{"formula": "Sc3Se4", "sg": "R-3m", "xc": "r2SCAN+rVV10", "ε′(633 nm)": 8.7, "ε″(633 nm)": 1.6}
{"formula": "RhZr₂Sc", "sg": "Immm", "xc": "DFT (r2SCAN)", "ε′(633 nm)": -3.3, "ε″(633 nm)": 24}
{"formula": "AgNi₃Y₂Ge₄", "sg": "P-4m2", "xc": "DFT (r2SCAN)", "ε′(633 nm)": -2.1, "ε″(633 nm)": 12}
{"formula": "ZrHfGeC", "sg": "P-6m2", "xc": "DFT (r2SCAN)", "ε′(633 nm)": 3.6, "ε″(633 nm)": 21}
{"formula": "Ca2RhPtN", "sg": "P4/mmm", "xc": "DFT (r2SCAN)", "ε′(633 nm)": -10, "ε″(633 nm)": 15}
{"formula": "Al₄Rh₅Mn", "sg": "P4/mmm", "xc": "DFT (r2SCAN)", "ε′(633 nm)": 0.79, "ε″(633 nm)": 20}
{"formula": "LaSc3Au2", "sg": "Pmc21", "xc": "DFT (r2SCAN)", "ε′(633 nm)": -3.1, "ε″(633 nm)": 15}
{"formula": "Pd3CuGa4", "sg": "R3", "xc": "DFT (r2SCAN)", "ε′(633 nm)": 2.8, "ε″(633 nm)": 32}
{"formula": "Al₅Ir₄Ta", "sg": "P4/mmm", "xc": "DFT (r2SCAN)", "ε′(633 nm)": -1.6, "ε″(633 nm)": 20}
{"formula": "Sn₂AgSe₄", "sg": "I-4", "xc": "r2SCAN+rVV10", "ε′(633 nm)": 9.2, "ε″(633 nm)": 4.0}
{"formula": "CuRhBa₂", "sg": "R3m", "xc": "r2SCAN+rVV10", "ε′(633 nm)": 3.0, "ε″(633 nm)": 12}
{"formula": "Ca2Pd", "sg": "I4/mcm", "xc": "DFT (r2SCAN)", "ε′(633 nm)": -9.0, "ε″(633 nm)": 5.3}
{"formula": "ZnPdNiSr", "sg": "R3m", "xc": "DFT (r2SCAN)", "ε′(633 nm)": -3.9, "ε″(633 nm)": 13}
{"formula": "Rh₃Mg₂P", "sg": "R-3m", "xc": "DFT (r2SCAN)", "ε′(633 nm)": -0.22, "ε″(633 nm)": 26}
{"formula": "VMgGe", "sg": "P4/nmm", "xc": "DFT (r2SCAN)", "ε′(633 nm)": 6.6, "ε″(633 nm)": 19}
{"formula": "Ga₃Ru₄Ti₂", "sg": "P-3m1", "xc": "DFT (r2SCAN)", "ε′(633 nm)": 25, "ε″(633 nm)": 34}
{"formula": "ordered SrZn₂In₀.₅Al₁.₅", "sg": "P-4m2", "xc": "DFT (r2SCAN)", "ε′(633 nm)": -1.2, "ε″(633 nm)": 22}
{"formula": "ZnIr₃Mg₂Y₃", "sg": "Amm2", "xc": "DFT (r2SCAN)", "ε′(633 nm)": -2.8, "ε″(633 nm)": 24}
{"formula": "NiIr3Zn4", "sg": "I4/mmm", "xc": "DFT (r2SCAN)", "ε′(633 nm)": -3.4, "ε″(633 nm)": 15}
{"formula": "RhBa₄I₂Cl", "sg": "P2/m", "xc": "r2SCAN+rVV10", "ε′(633 nm)": 5.2, "ε″(633 nm)": 5.4}
{"formula": "Ga₂Pd₂Mg", "sg": "P4/mbm", "xc": "DFT (r2SCAN)", "ε′(633 nm)": -7.0, "ε″(633 nm)": 18}
{"formula": "CuPdBaSb₂", "sg": "P4/nmm", "xc": "DFT (r2SCAN)", "ε′(633 nm)": 1.3, "ε″(633 nm)": 6.4}
{"formula": "Ir₅PdS₈", "sg": "F-43m", "xc": "DFT (r2SCAN)", "ε′(633 nm)": 9.5, "ε″(633 nm)": 8.1}
{"formula": "AlSc₂YN", "sg": "P4/mmm", "xc": "DFT (r2SCAN)", "ε′(633 nm)": 10, "ε″(633 nm)": 26}
{"formula": "Zr4Ni3Rh", "sg": "Pmm2", "xc": "DFT (r2SCAN)", "ε′(633 nm)": -1.2, "ε″(633 nm)": 22}
{"formula": "ScSe", "sg": "P6₃/mmc", "xc": "DFT (r2SCAN)", "ε′(633 nm)": -6.5, "ε″(633 nm)": 6.0}
{"formula": "Al₂GaAuCa", "sg": "I4mm", "xc": "DFT (r2SCAN)", "ε′(633 nm)": 12, "ε″(633 nm)": 26}
{"formula": "PtIrSr₆", "sg": "Amm2", "xc": "r2SCAN+rVV10", "ε′(633 nm)": -3.7, "ε″(633 nm)": 11}
{"formula": "AlPt₄La₂Si₃", "sg": "P-4m2", "xc": "DFT (r2SCAN)", "ε′(633 nm)": -2.5, "ε″(633 nm)": 10}
{"formula": "Sc3SnB", "sg": "Pm-3m", "xc": "DFT (r2SCAN)", "ε′(633 nm)": 7.8, "ε″(633 nm)": 17}
{"formula": "Cu₄PdYb", "sg": "F-43m", "xc": "DFT (r2SCAN)", "ε′(633 nm)": -6.7, "ε″(633 nm)": 14}
{"formula": "hexagonal Sb₂Te", "xc": "r2SCAN+rVV10", "ε′(633 nm)": -12, "ε″(633 nm)": 54}